When Ga4Te2SeS (space group P3m1) is calculated with PBE+D3(BJ), the conventional cell volume is 211.2 Å³ and the number of atoms in the cell is 8. When CaLaZn4 (space group F-43m) is calculated with DFT (PBEsol), the cell volume is 472.0 Å³ and the number of atoms in the cell is 24. When hexagonal NaCaSb (space group P-62m) is calculated with DFT (r2SCAN), the cell volume V is 260.1 Å³ and the number of atoms in the cell is 9. We ran hybrid DFT (HSE06) on orthorhombic GdNi<sub>4</sub>Ge (space group Cmmm) and found that its volume of the unit cell (Z = 2) is 168.2 Å³. We ran DFT (r2SCAN) on tetragonal FeCo<sub>4</sub> (space group I4/m) and found that its unit cell volume (10 atoms) is 111.3 Å³. We ran DFT (PBEsol) on trigonal ZnNiTe<sub>2</sub> (space group P-3m1) and found that its unit cell volume is 80.26 Å³ and its number of atoms in the cell is 4. We ran DFT (PBEsol) on cubic ZnCNi<sub>3</sub> (space group Pm-3m) and found that its unit-cell volume (5 atoms) is 51.67 Å³. When monoclinic ordered GaP<sub>0.5</sub>As<sub>0.5</sub> (space group Cm) is calculated with DFT (LDA), the unit cell volume (24 atoms) is 507.7 Å³ and the volume per atom is 21.16 Å³. We ran DFT (PBEsol) on orthorhombic CsTlInNbTe<sub>4</sub> (space group I222) and found that its cell volume V is 594.8 Å³ and its number of atoms in the cell is 16. When monoclinic Mn<sub>6</sub>Pt<sub>9</sub>Ga<sub>4</sub> (space group C2/m) is calculated with DFT (r2SCAN), the volume of the unit cell (38 atoms) is 578.0 Å³. We ran TM on monoclinic Al<sub>2</sub>Ga<sub>2</sub>SnAs<sub>2</sub>Se (space group C2) and found that its unit cell volume (16 atoms) is 391.6 Å³. We ran r²SCAN+rVV10 on trigonal Ac<sub>2</sub>SeS<sub>2</sub> (space group P-3m1) and found that its unit-cell volume is 152.8 Å³ and its number of formula units Z is 1. When monoclinic Cs<sub>3</sub>La<sub>3</sub>S<sub>3</sub>Te<sub>2</sub>Se (space group Cm) is calculated with r²SCAN+SOC, the cell volume is 885.4 Å³, the number of atoms in the cell is 24 and the volume per atom is 36.89 Å³. When orthorhombic TaVGe<sub>2</sub> (space group Pnnm) is calculated with DFT (r2SCAN), the cell volume V is 737.3 Å³, the number of formula units Z is 12 and the volume per atom is 15.36 Å³. When tetragonal Li<sub>3</sub>BiTe<sub>4</sub> (space group I-42m) is calculated with DFT (PBE), the unit cell volume (Z = 2) is 534.3 Å³. When tetragonal ScAlN<sub>2</sub> (space group P4/mmm) is calculated with SevenNet-0 (machine-learned potential), the conventional cell volume is 40.52 Å³ and the number of formula units Z is 1.